Calculated properties

According to r²SCAN+rVV10, CsRuH$_{2}$Cl$_{8}$ in C2/m, monoclinic has a mean Ru spin magnetic moment including the spin polarization it induces of 3 Bohr magnetons.